r2SCAN meta-GGA predicts that rocksalt scandium phosphide has a unit cell volume of 150.9 Å³ and a number of formula units Z of 4. r2SCAN meta-GGA predicts that Co$_8$Pt (I4/mmm) has a volume of the unit cell of 206.1 Å³ and a number of formula units Z of 2.